Compound	Symmetry	System	Theory	Result
B12U	Fm-3m	-	DFT-r2SCAN	electrons per atom (filled shells, U 6d) 2.6; band centre from the Fermi level (filled shells, U 6d) -5.09 eV; electrons per atom (filled shells, U 5f) 2.8; band centre from the Fermi level (filled shells, U 5f) -1.11 eV; electrons per atom (filled shells, B 2p) 2.3; band centre from the Fermi level (filled shells, B 2p) -4.92 eV
BrIPd	I-4	temperature: 300	DFT-r2SCAN	lattice thermal conductivity in its best direction at 300 K by the Boltzmann equation in r2SCAN 1.38 W/(m K); mean lattice thermal conductivity with one isotope of each element at 300 K by the Boltzmann equation in r2SCAN 0.84 W/(m K); share of the heat-carrying phonons' scattering that is by four-phonon collisions at 300 K by the Boltzmann equation in r2SCAN 20.7 %; free path beyond which half of the heat is carried at 300 K by the Boltzmann equation in r2SCAN 7.5 nm; lattice thermal conductivity along a at 300 K by the Boltzmann equation in r2SCAN 0.57 W/(m K); lattice thermal conductivity along b at 300 K by the Boltzmann equation in r2SCAN 0.57 W/(m K)
Ca2NiCd3Ga4	P-4m2	-	OFR2	calculated band gap 0.00 eV
Co2Cu2NiPt	P4/mmm	-0.5% biaxial strain in the (001) plane	SevenNet-l3i5 (machine-learned potential)	lowest optical phonon at the zone centre (negative if imaginary) 75.28 cm⁻¹